Computed values

According to r²SCAN, tetragonal Co$_{4}$Ga$_{3}$Sn in P4/mmm, no. 123 (uniaxial strain ∥ [100]: +1.5%) has a unit-cell edge length c of 12.02 Å, a mass per unit volume of 9.413 g/cm3, an average nearest-neighbor distance of 2.500 Å, a shortest Sn–neighbor distance in the first coordination shell of 2.694 Å, a longest Sn–X distance (X = first-shell neighbor) of 3.172 Å and an average transverse strain of -0.487 %. At the HSE level, an Er atom occupying a Mo lattice site (ErMo) in molybdenite (MoS$_{2}$) in P6$_{3}$/mmc, no. 194 (remark: further charges may be stable; 4f levels left out) shows an acceptor ionization energy (0/1−) of 0.09 eV and a (0/1−) level's depth below the conduction band minimum of 1.37 eV. At the r2SCAN+rVV10 level, the MoSeTe/PtTeSe vdW heterojunction shows an E$_{bind}$ of 16.59 meV/Å², an interlayer distance d of 3.622 Å and an interface dipole potential step of -0.309 eV. At the r2SCAN+rVV10 level, Pm-3m YPd3(111) on P63/mmc Hf(0001) shows an interfacial work of separation of 3.86 J m-2, a shortest interatomic distance across the interface of 2.58 Å and a Φ(film) − Φ(substrate) of -0.482 eV. According to PBEsol+DMFT, orthorhombic VFe$_{2}$SnPb$_{2}$ in Amm2, no. 38 has a largest local d moment surviving at long times in the paramagnet of 2.065 μ_B and a largest instantaneous d-shell magnetic moment of 2.449 μ_B. At the r²SCAN level, tetragonal TmCr$_{2}$Si$_{2}$ in I4/mmm, no. 139 (remark: 4f levels left out) shows a calculated E$_{gap}$ of 0.0 eV. At the r2SCAN+rVV10 level, orthorhombic ScSbTe$_{3}$ in Pnma, no. 62 shows a nearest-neighbour bond length d(Sc–Te) of 2.84 Å and a nearest-neighbour bond length d(Sb–Te) of 2.88 Å. At the r²SCAN level, La2Cu4Zn3Ga in P-4m2 shows a reflectivity (450 nm) of 57 %, a reflectivity (550 nm) of 66 %, a reflectivity (633 nm) of 69 % and a reflectivity (650 nm) of 70 %.